DFT results

Within r2SCAN+rVV10, TaSe$_{3}$ in P2$_{1}$/m is found to have a lattice vibrational free energy at 50 K of 29 meV per atom, a lattice vibrational free energy at 100 K of 25 meV per atom, a lattice vibrational free energy at 200 K of 6 meV per atom, a lattice vibrational free energy at 298 K of -24 meV per atom, a lattice vibrational free energy at 600 K of -161 meV per atom and a lattice vibrational free energy at 1000 K of -401 meV per atom.

Mn3Ni2 in P4/mmm was studied in DFT-r2SCAN, where its lattice vibrational free energy at 50 K equals 36 meV per atom, its lattice vibrational free energy at 100 K equals 34 meV per atom, its lattice vibrational free energy at 200 K equals 20 meV per atom, its lattice vibrational free energy at 298 K equals -5 meV per atom, its lattice vibrational free energy at 600 K equals -122 meV per atom and its lattice vibrational free energy at 1000 K equals -338 meV per atom.

Within DFT-r2SCAN, Ca4Hf4O11 in Pm is found to have a lattice vibrational free energy at 50 K of 57 meV per atom, a lattice vibrational free energy at 100 K of 55 meV per atom, a lattice vibrational free energy at 200 K of 44 meV per atom, a lattice vibrational free energy at 298 K of 25 meV per atom, a lattice vibrational free energy at 600 K of -72 meV per atom and a lattice vibrational free energy at 1000 K of -257 meV per atom.

Sr$_{3}$Al$_{2}$N$_{4}$ in Pnna was studied in DFT-r2SCAN, where its lattice vibrational free energy at 50 K equals 63 meV per atom, its lattice vibrational free energy at 100 K equals 61 meV per atom, its lattice vibrational free energy at 200 K equals 50 meV per atom, its lattice vibrational free energy at 298 K equals 32 meV per atom, its lattice vibrational free energy at 600 K equals -62 meV per atom and its lattice vibrational free energy at 1000 K equals -241 meV per atom.

Within r2SCAN+U, Ag$_{2}$CuMnO$_{4}$ in P2/m is found to have a lattice vibrational free energy at 50 K of 60 meV per atom, a lattice vibrational free energy at 100 K of 57 meV per atom, a lattice vibrational free energy at 200 K of 46 meV per atom, a lattice vibrational free energy at 298 K of 26 meV per atom, a lattice vibrational free energy at 600 K of -71 meV per atom and a lattice vibrational free energy at 1000 K of -256 meV per atom.

C8H10BrNO in P-1 was studied in r2SCAN+rVV10, where its lattice vibrational free energy at 50 K equals 219 meV per atom, its lattice vibrational free energy at 100 K equals 218 meV per atom, its lattice vibrational free energy at 200 K equals 212 meV per atom, its lattice vibrational free energy at 298 K equals 203 meV per atom, its lattice vibrational free energy at 600 K equals 156 meV per atom and its lattice vibrational free energy at 1000 K equals 59 meV per atom.

Ba2(CO3)F2 in Pbcn was studied in DFT-r2SCAN, where its lattice vibrational free energy at 50 K equals 70 meV per atom, its lattice vibrational free energy at 100 K equals 68 meV per atom, its lattice vibrational free energy at 200 K equals 53 meV per atom, its lattice vibrational free energy at 298 K equals 30 meV per atom, its lattice vibrational free energy at 600 K equals -76 meV per atom and its lattice vibrational free energy at 1000 K equals -270 meV per atom.

PdInTaO$_{6}$ in P4$_{2}$nm was studied in DFT-r2SCAN, where its lattice vibrational free energy at 50 K equals 70 meV per atom, its lattice vibrational free energy at 100 K equals 68 meV per atom, its lattice vibrational free energy at 200 K equals 60 meV per atom, its lattice vibrational free energy at 298 K equals 44 meV per atom, its lattice vibrational free energy at 600 K equals -38 meV per atom and its lattice vibrational free energy at 1000 K equals -203 meV per atom.

Within r2SCAN+rVV10, BaAl$_{2}$Se$_{2}$S$_{2}$ in Cccm is found to have a lattice vibrational free energy at 50 K of 39 meV per atom, a lattice vibrational free energy at 100 K of 35 meV per atom, a lattice vibrational free energy at 200 K of 17 meV per atom, a lattice vibrational free energy at 298 K of -11 meV per atom, a lattice vibrational free energy at 600 K of -138 meV per atom and a lattice vibrational free energy at 1000 K of -364 meV per atom.

Ba2MnGe2O7 in P-421m was studied in r2SCAN+U, where its lattice vibrational free energy at 50 K equals 60 meV per atom, its lattice vibrational free energy at 100 K equals 58 meV per atom, its lattice vibrational free energy at 200 K equals 44 meV per atom, its lattice vibrational free energy at 298 K equals 23 meV per atom, its lattice vibrational free energy at 600 K equals -79 meV per atom and its lattice vibrational free energy at 1000 K equals -271 meV per atom.

TlGeI$_{3}$ in Pnma was studied in r2SCAN+rVV10, where its lattice vibrational free energy at 50 K equals 9 meV per atom, its lattice vibrational free energy at 100 K equals -3 meV per atom, its lattice vibrational free energy at 200 K equals -44 meV per atom, its lattice vibrational free energy at 298 K equals -96 meV per atom, its lattice vibrational free energy at 600 K equals -303 meV per atom and its lattice vibrational free energy at 1000 K equals -637 meV per atom.

Within DFT-r2SCAN, alpha-GaPO4 in P3121 is found to have a lattice vibrational free energy at 50 K of 94 meV per atom, a lattice vibrational free energy at 100 K of 92 meV per atom, a lattice vibrational free energy at 200 K of 84 meV per atom, a lattice vibrational free energy at 298 K of 69 meV per atom, a lattice vibrational free energy at 600 K of -5 meV per atom and a lattice vibrational free energy at 1000 K of -155 meV per atom.

Ni2Ge in Pnma was studied in DFT-r2SCAN, where its lattice vibrational free energy at 50 K equals 33 meV per atom, its lattice vibrational free energy at 100 K equals 30 meV per atom, its lattice vibrational free energy at 200 K equals 14 meV per atom, its lattice vibrational free energy at 298 K equals -14 meV per atom, its lattice vibrational free energy at 600 K equals -141 meV per atom and its lattice vibrational free energy at 1000 K equals -368 meV per atom.

Within r2SCAN+rVV10, BiInTe in Pnma is found to have a lattice vibrational free energy at 50 K of 15 meV per atom, a lattice vibrational free energy at 100 K of 6 meV per atom, a lattice vibrational free energy at 200 K of -27 meV per atom, a lattice vibrational free energy at 298 K of -72 meV per atom, a lattice vibrational free energy at 600 K of -255 meV per atom and a lattice vibrational free energy at 1000 K of -558 meV per atom.

Bi2MgZrO6 in R3 was studied in DFT-r2SCAN, where its lattice vibrational free energy at 50 K equals 55 meV per atom, its lattice vibrational free energy at 100 K equals 53 meV per atom, its lattice vibrational free energy at 200 K equals 41 meV per atom, its lattice vibrational free energy at 298 K equals 20 meV per atom, its lattice vibrational free energy at 600 K equals -81 meV per atom and its lattice vibrational free energy at 1000 K equals -271 meV per atom.

VNiSi in Pnma was studied in DFT-r2SCAN, where its lattice vibrational free energy at 50 K equals 51 meV per atom, its lattice vibrational free energy at 100 K equals 49 meV per atom, its lattice vibrational free energy at 200 K equals 40 meV per atom, its lattice vibrational free energy at 298 K equals 21 meV per atom, its lattice vibrational free energy at 600 K equals -75 meV per atom and its lattice vibrational free energy at 1000 K equals -261 meV per atom.

Within r2SCAN+rVV10, InTeI in P2$_{1}$/c is found to have a lattice vibrational free energy at 50 K of 15 meV per atom, a lattice vibrational free energy at 100 K of 5 meV per atom, a lattice vibrational free energy at 200 K of -30 meV per atom, a lattice vibrational free energy at 298 K of -77 meV per atom, a lattice vibrational free energy at 600 K of -264 meV per atom and a lattice vibrational free energy at 1000 K of -573 meV per atom.

alpha-Bi$_{2}$Ti$_{4}$O$_{11}$ was studied in DFT-r2SCAN, where its lattice vibrational free energy at 50 K equals 65 meV per atom, its lattice vibrational free energy at 100 K equals 63 meV per atom, its lattice vibrational free energy at 200 K equals 53 meV per atom, its lattice vibrational free energy at 298 K equals 35 meV per atom, its lattice vibrational free energy at 600 K equals -55 meV per atom and its lattice vibrational free energy at 1000 K equals -230 meV per atom.

Within DFT-r2SCAN, Cu$_{13}$Ge$_{3}$WS$_{16}$ in P-43n is found to have a lattice vibrational free energy at 50 K of 38 meV per atom, a lattice vibrational free energy at 100 K of 35 meV per atom, a lattice vibrational free energy at 200 K of 18 meV per atom, a lattice vibrational free energy at 298 K of -9 meV per atom, a lattice vibrational free energy at 600 K of -133 meV per atom and a lattice vibrational free energy at 1000 K of -356 meV per atom.

sulphotsumoite (Bi$_{3}$Te$_{2}$S) was studied in r2SCAN+rVV10, where its lattice vibrational free energy at 50 K equals 16 meV per atom, its lattice vibrational free energy at 100 K equals 7 meV per atom, its lattice vibrational free energy at 200 K equals -26 meV per atom, its lattice vibrational free energy at 298 K equals -71 meV per atom, its lattice vibrational free energy at 600 K equals -253 meV per atom and its lattice vibrational free energy at 1000 K equals -554 meV per atom.

Within DFT-r2SCAN, La$_{4}$O$_{4}$SeS$_{2}$ in Amm2 is found to have a lattice vibrational free energy at 50 K of 42 meV per atom, a lattice vibrational free energy at 100 K of 39 meV per atom, a lattice vibrational free energy at 200 K of 24 meV per atom, a lattice vibrational free energy at 298 K of 0.0 meV per atom, a lattice vibrational free energy at 600 K of -117 meV per atom and a lattice vibrational free energy at 1000 K of -330 meV per atom.

Within r2SCAN+rVV10, RbHf$_{2}$Br$_{9}$ in P2/c is found to have a lattice vibrational free energy at 50 K of 18 meV per atom, a lattice vibrational free energy at 100 K of 9 meV per atom, a lattice vibrational free energy at 200 K of -23 meV per atom, a lattice vibrational free energy at 298 K of -67 meV per atom, a lattice vibrational free energy at 600 K of -245 meV per atom and a lattice vibrational free energy at 1000 K of -542 meV per atom.

AgMgAsO$_{4}$ in I-4 was studied in DFT-r2SCAN, where its lattice vibrational free energy at 50 K equals 68 meV per atom, its lattice vibrational free energy at 100 K equals 64 meV per atom, its lattice vibrational free energy at 200 K equals 51 meV per atom, its lattice vibrational free energy at 298 K equals 30 meV per atom, its lattice vibrational free energy at 600 K equals -69 meV per atom and its lattice vibrational free energy at 1000 K equals -255 meV per atom.

Ba$_{3}$Hf$_{2}$TiO$_{9}$ in P-3m1 was studied in DFT-r2SCAN, where its lattice vibrational free energy at 50 K equals 54 meV per atom, its lattice vibrational free energy at 100 K equals 52 meV per atom, its lattice vibrational free energy at 200 K equals 40 meV per atom, its lattice vibrational free energy at 298 K equals 19 meV per atom, its lattice vibrational free energy at 600 K equals -83 meV per atom and its lattice vibrational free energy at 1000 K equals -275 meV per atom.

K2CdPb in Cmcm was studied in DFT-r2SCAN, where its lattice vibrational free energy at 50 K equals 12 meV per atom, its lattice vibrational free energy at 100 K equals 1 meV per atom, its lattice vibrational free energy at 200 K equals -36 meV per atom, its lattice vibrational free energy at 298 K equals -85 meV per atom, its lattice vibrational free energy at 600 K equals -281 meV per atom and its lattice vibrational free energy at 1000 K equals -600 meV per atom.

Within DFT-r2SCAN, CaC4O4 in I41/amd is found to have a lattice vibrational free energy at 50 K of 113 meV per atom, a lattice vibrational free energy at 100 K of 111 meV per atom, a lattice vibrational free energy at 200 K of 100 meV per atom, a lattice vibrational free energy at 298 K of 83 meV per atom, a lattice vibrational free energy at 600 K of 1 meV per atom and a lattice vibrational free energy at 1000 K of -156 meV per atom.

Within DFT-r2SCAN, BaLu$_{2}$O$_{4}$ in Cmcm is found to have a lattice vibrational free energy at 50 K of 50 meV per atom, a lattice vibrational free energy at 100 K of 47 meV per atom, a lattice vibrational free energy at 200 K of 34 meV per atom, a lattice vibrational free energy at 298 K of 12 meV per atom, a lattice vibrational free energy at 600 K of -95 meV per atom and a lattice vibrational free energy at 1000 K of -293 meV per atom.

Within r2SCAN+U, perovskite GdTiO$_{3}$ is found to have a lattice vibrational free energy at 50 K of 60 meV per atom, a lattice vibrational free energy at 100 K of 59 meV per atom, a lattice vibrational free energy at 200 K of 49 meV per atom, a lattice vibrational free energy at 298 K of 32 meV per atom, a lattice vibrational free energy at 600 K of -58 meV per atom and a lattice vibrational free energy at 1000 K of -233 meV per atom.

Within DFT-r2SCAN, FeIr$_{3}$ in Pm-3m is found to have a lattice vibrational free energy at 50 K of 27 meV per atom, a lattice vibrational free energy at 100 K of 23 meV per atom, a lattice vibrational free energy at 200 K of 3 meV per atom, a lattice vibrational free energy at 298 K of -29 meV per atom, a lattice vibrational free energy at 600 K of -169 meV per atom and a lattice vibrational free energy at 1000 K of -415 meV per atom.

DyCo(CN)6 in P63/mmc was studied in DFT-r2SCAN, where its lattice vibrational free energy at 50 K equals 109 meV per atom, its lattice vibrational free energy at 100 K equals 107 meV per atom, its lattice vibrational free energy at 200 K equals 97 meV per atom, its lattice vibrational free energy at 298 K equals 80 meV per atom, its lattice vibrational free energy at 600 K equals -5 meV per atom and its lattice vibrational free energy at 1000 K equals -166 meV per atom.

Y$_{4}$N$_{2}$SeS$_{2}$ in C2/m was studied in DFT-r2SCAN, where its lattice vibrational free energy at 50 K equals 45 meV per atom, its lattice vibrational free energy at 100 K equals 43 meV per atom, its lattice vibrational free energy at 200 K equals 29 meV per atom, its lattice vibrational free energy at 298 K equals 5 meV per atom, its lattice vibrational free energy at 600 K equals -107 meV per atom and its lattice vibrational free energy at 1000 K equals -314 meV per atom.

Within DFT-r2SCAN, AgCuAl$_{2}$S$_{4}$ in I-42m is found to have a lattice vibrational free energy at 50 K of 44 meV per atom, a lattice vibrational free energy at 100 K of 40 meV per atom, a lattice vibrational free energy at 200 K of 24 meV per atom, a lattice vibrational free energy at 298 K of -1 meV per atom, a lattice vibrational free energy at 600 K of -118 meV per atom and a lattice vibrational free energy at 1000 K of -332 meV per atom.